{"compound": "ZnPd₅Se", "space_group": "P4/mmm", "system": "S-on-Se substitution, 1 of 4 replaced", "method": "r2SCAN", "electronic density of states near the Fermi level (within about 0.4 eV) [states/eV per atom]": 0.335}
{"compound": "Zr₅AlC₆", "space_group": "C2/m", "method": "r2SCAN", "electronic density of states near the Fermi level (within about 0.4 eV) [states/eV per atom]": 0.326}
{"compound": "MoW₅N₆", "space_group": "P3m1", "method": "BEEF-vdW", "electronic density of states near the Fermi level (within about 0.4 eV) [states/eV per atom]": 0.699}
{"compound": "Al₂Ta₅TiC₄", "space_group": "P-3m1", "system": "neutral vacancy on the C sublattice (next to 3 Ta and 3 Ti), 48 atoms/cell", "method": "PBEsol", "electronic density of states near the Fermi level (within about 0.4 eV) [states/eV per atom]": 0.268}
{"compound": "TaNb", "space_group": "Pmm2", "method": "HSE06", "electronic density of states near the Fermi level (within about 0.4 eV) [states/eV per atom]": 1.147}
{"compound": "BiSnAg", "space_group": "F-43m", "method": "TM", "electronic density of states near the Fermi level (within about 0.4 eV) [states/eV per atom]": 0.395}
{"compound": "Al₂Ga₃P₃Sb₂", "space_group": "R3m", "system": "Se-on-Sb substitution (next to 4 Ga), 1 of 8 replaced", "method": "optB88-vdW", "electronic density of states near the Fermi level (within about 0.4 eV) [states/eV per atom]": 0.160}
{"compound": "Mg₆CaSr", "space_group": "P4/mmm", "method": "HSE06", "electronic density of states near the Fermi level (within about 0.4 eV) [states/eV per atom]": 0.458}
{"compound": "SnGePb₄", "space_group": "P-3m1", "system": "at 1 GPa", "method": "r2SCAN", "electronic density of states near the Fermi level (within about 0.4 eV) [states/eV per atom]": 0.244}
{"compound": "Hf4InTe8", "space_group": "R-3m", "system": "neutral Hf vacancy (site 2 of 2), 26-atom cell", "method": "r2SCAN", "electronic density of states near the Fermi level (within about 0.4 eV) [states/eV per atom]": 0.357}
{"compound": "AgZr₅", "space_group": "P4/mmm", "system": "neutral antisite Zr on the Ag sublattice, 24 atoms/cell", "method": "HSE06", "electronic density of states near the Fermi level (within about 0.4 eV) [states/eV per atom]": 0.987}
{"compound": "Sn₂In₆Au₇", "space_group": "R3", "system": "Zn-on-In substitution (11-fold site), 1 of 12 replaced", "method": "PBEsol", "electronic density of states near the Fermi level (within about 0.4 eV) [states/eV per atom]": 0.373}
{"compound": "Ag2FeCuBi2O8", "space_group": "P-4", "method": "PBEsol", "remark": "doubtful", "electronic density of states near the Fermi level (within about 0.4 eV) [states/eV per atom]": 0.385, "spin polarization around the Fermi energy [%]": 19.94}
{"compound": "RhMg₂Sr", "space_group": "Cmcm", "system": "Li-on-Mg substitution, 1 of 16 replaced", "method": "HSEsol", "electronic density of states near the Fermi level (within about 0.4 eV) [states/eV per atom]": 0.406}
{"compound": "Mg5Y", "space_group": "R32", "method": "r²SCAN-L", "electronic density of states near the Fermi level (within about 0.4 eV) [states/eV per atom]": 0.600}
{"compound": "PtNb₂Ta₂", "space_group": "Cm", "method": "HSE12s", "electronic density of states near the Fermi level (within about 0.4 eV) [states/eV per atom]": 0.647, "alloy formation enthalpy from the I4/m parent compounds Ta₄Pt and Nb₄Pt [meV/atom]": -2.977}
{"compound": "Ta₅C₆", "space_group": "Cmmm", "system": "lattice fixed to that of Ta₅B₆", "method": "r²SCAN-L", "electronic density of states near the Fermi level (within about 0.4 eV) [states/eV per atom]": 0.336}
{"compound": "PtV₃Hf₂", "space_group": "R-3m", "method": "rev-vdW-DF2", "electronic density of states near the Fermi level (within about 0.4 eV) [states/eV per atom]": 0.895}
{"compound": "Pd3Se", "space_group": "Cmcm", "method": "TASK", "electronic density of states near the Fermi level (within about 0.4 eV) [states/eV per atom]": 0.482}
{"compound": "La6Rh2CoPt", "space_group": "R3", "system": "Pd substituting for Rh (next to 1 Co and 6 La), 1 in 8", "method": "LDA", "electronic density of states near the Fermi level (within about 0.4 eV) [states/eV per atom]": 0.764}
{"compound": "Pd₃Y₃Si₂Ge", "space_group": "P-62m", "method": "r2SCAN", "electronic density of states near the Fermi level (within about 0.4 eV) [states/eV per atom]": 0.495}